Hf2TlC (P63/mmc) by r2SCAN+SOC (remark: The undoped crystal's own electrons and holes change the coefficient by 10 μV/K or more up to 10²¹ per cm³ at 300 K, up to 10²¹ at 600 K and up to 10²¹ at 900 K, and the second set's often at heavier doping and lower temperature too. Those values hang on the overlap, and on giving electrons and holes the same relaxation time. r2SCAN can close a real gap. HSE06 gives these bands no gap) -> undoped Seebeck coefficient (300 K) 7 μV/K, undoped Seebeck coefficient (600 K) 12 μV/K, undoped Seebeck coefficient (900 K) 16 μV/K
Cu4Hg2SiGeS8 (Pm), uniaxial strain ε = +0.5% along [100] by HSE -> calculated band gap 1.46 eV
zinc blende cadmium selenide, uniaxial strain ε = -1.5% along [110] by PBE0 (remark: without LO-TO splitting) -> highest zone-center phonon frequency 166 cm-1; vs experimental value: unstrained CdSe (zincblende, F-43m): zone-centre TO phonon 169 cm⁻¹ (300 K)
Ba7Ca2Mn5O20 (R-3m) by r2SCAN+U -> electrons per atom (filled shells, Ba 5p) 5.9, band centre from the valence band top (filled shells, Ba 5p) -11.09 eV, electrons per atom (filled shells, Mn 3d) 4.8, band centre from the valence band top (filled shells, Mn 3d) -4.04 eV, electrons per atom (filled shells, O 2p) 5.1, band centre from the valence band top (filled shells, O 2p) -2.57 eV
Mn2CoAl (F-43m), Ga substituting for Mn (next to 4 Co and 4 Mn), 1 in 16 by HSE (remark: doubtful: the moment doesn't fit the electron count, so bands are partly filled on this k-mesh) -> calculated gap between filled and empty levels 0.000 eV, net spin moment of the cell 62.77 μB, largest spin moment on one atom 3.783 μB
BaPd2InSn (P4/nmm) by r²SCAN -> resistivity times mean free path along worst axis 27.3 ×10⁻¹⁶ Ω m²
LaPdPtSi (P4/nmm) by r²SCAN -> resistivity times mean free path along worst axis 17.9 ×10⁻¹⁶ Ω m²
Ba4GeS5 (I4) by PET-MAD-S 1.6 (machine-learned potential) -> lowest optical phonon at the zone centre (negative if imaginary) -68.88 cm⁻¹
BeZn3Hg2S5Se (Cm) by HSE -> formation energy -0.69 eV/atom
neodymium scandate (001)/AlInP2(112) [zincblende (110)] junction, coincidence cell 4 by r2SCAN+rVV10 with HSE06 band edges (remark: 4f levels left out) -> valence offset (film less substrate) -2.24 eV, conduction offset (film less substrate) 1.69 eV
wurtzite-stannite Cu2CdSiS4, at 2.5 GPa by r²SCAN -> median energy of the optical transitions 5.912 eV
barium metatantalate (P-31m) by HSE06+BSE -> binding energy of the lowest direct exciton 1.143 eV, energy of the lowest bright exciton 4.378 eV, refractive index at 589 nm with excitons 2.155
trititanium aluminide (0001)/aluminum fluoride (10-11) junction by r2SCAN+rVV10 -> shortest distance across 2.04 Å, interface dipole -1.79 eV
CoHfSnO6 (P-1) by r2SCAN+U+rVV10 -> largest atomic moment 0.98 μB, magnetisation 0.00 T, lead of parallel spins over the best other order -10 meV per magnetic atom
Se2S (C2), temperature: 300 K by r2SCAN+rVV10 -> lattice thermal conductivity within one 100 nm grain (a) 0.78 W/(m K), lattice thermal conductivity within one 100 nm grain (b) 0.62 W/(m K), lattice thermal conductivity within one 100 nm grain (c) 3.2 W/(m K)
Ti3GeO8 (C222), F substituting for O (F_{O}), Wyckoff 8l, (x, y, z) = (0.25, 0.46, 0.75), allowed chemical potentials minimizing the defect's ΔHf by r2SCAN with HSE06 band edges (remark: further charges may be stable) -> formation energy with Fermi level at valence band top (charge +1) -3.03 eV